We ran DFT (r2SCAN) on CaIrGeSi2 (I4mm, #107) and found that its shear modulus is 39.9 GPa, its Young's modulus is 107 GPa, its Poisson ratio is 0.34, its density is 6.68 g/cm³, its hydrostatic bulk modulus is 111 GPa and its universal anisotropy index is 0.45.
When AlV2O4 (I41/amd) is calculated with r2SCAN+U, the shear modulus is 88 GPa and the Young's modulus is 233 GPa.
When LiC12 (P6/mmm) is calculated with r2SCAN+D4, the shear modulus is 116 GPa and the Young's modulus is 280 GPa.
When the calcium gallium molybdenum oxide Ca2GaMoO6 (P21/c, #14) is calculated with r2SCAN+U, the shear modulus is 86.6 GPa, the Young's modulus is 224 GPa, the Poisson ratio is 0.29, the density is 5.01 g/cm³, the hydrostatic bulk modulus is 179 GPa and the universal anisotropy index is 0.12.
When the lanthanum aluminum arsenide La5Al2As (I4/mcm, #140) is calculated with DFT (r2SCAN), the shear modulus is 24.8 GPa, the Young's modulus is 63.7 GPa, the Poisson ratio is 0.28, the density is 5.79 g/cm³, the hydrostatic bulk modulus is 48.8 GPa and the universal anisotropy index is 0.44.
When the holmium nickel boride HoNiB4 (I4/mmm, #139) is calculated with DFT (r2SCAN), the shear modulus is 148 GPa, the Young's modulus is 357 GPa, the Poisson ratio is 0.20, the density is 7.47 g/cm³, the hydrostatic bulk modulus is 200 GPa and the universal anisotropy index is 0.19.
We ran r2SCAN+rVV10 on Pt2InTe3 (P-3m1) and found that its shear modulus is 28.9 GPa, its Young's modulus is 73.9 GPa, its Poisson ratio is 0.28, its density is 9.91 g/cm³, its hydrostatic bulk modulus is 52.3 GPa and its universal anisotropy index is 1.5.
We ran DFT (r2SCAN) on MgTeF6 (R-3, #148) and found that its shear modulus is 22.8 GPa, its Young's modulus is 47.7 GPa, its Poisson ratio is 0.04, its density is 3.86 g/cm³, its hydrostatic bulk modulus is 13.4 GPa and its universal anisotropy index is 4.4.
When Ni4Rh (I4/mmm) is calculated with DFT (r2SCAN), the shear modulus is 110 GPa, the Young's modulus is 285 GPa, the Poisson ratio is 0.29, the density is 9.90 g/cm³, the hydrostatic bulk modulus is 224 GPa and the universal anisotropy index is 0.65.
We ran r2SCAN+rVV10 on the magnesium hafnium nitride Mg2HfN2 (P-3m1, #164) and found that its shear modulus is 71 GPa and its Young's modulus is 180 GPa.
When Cs3TeF (Pm-3m, #221) is calculated with r2SCAN+rVV10, the shear modulus is 11 GPa and the Young's modulus is 29 GPa.
We ran r2SCAN+U on the lithium iron tungsten oxide Li2FeW2O8 (P-1, #2) and found that its shear modulus is 56 GPa and its Young's modulus is 143 GPa.